hexagonal CaNi4Cu [P-6m2, hexagonal] by r²SCAN => mass per unit volume 6.91 g/cm³, energy relative to the most stable decomposition products -2 meV per atom, cohesion energy 4.19 eV per atom, density of states at the Fermi energy 0.67 per eV per atom
CuPt-ordered Ga2AsP [R3m] by r²SCAN => volume per atom 21.5 Å^3/atom